DFT results

TlV3O6(SeO3)2 (space group P63) was studied in r²SCAN, where its calculated hydrostatic deformation potential of the gap (dE_g/dlnV) equals 0.64 eV and its calculated slope of the minimum direct gap vs. ln(V/V0) equals 0.62 eV.